Computed values

| Formula | Space group | Method | Energy above hull [meV/atom] | Cohesive energy [eV/atom] | States at Fermi level [per eV per atom] | Unenhanced Sommerfeld coefficient [mJ/(mol K²)] | Density [g/cm³] |
|---|---|---|---|---|---|---|---|
| ZrTi2Ni2Pd2As4 | Pm | r2SCAN meta-GGA | 34 | 4.79 | 0.18 | 4.6 | 7.67 |
| Fe4Al | I4/m | r2SCAN meta-GGA | 68 | 4.54 | 0.64 | 7.50 | 6.83 |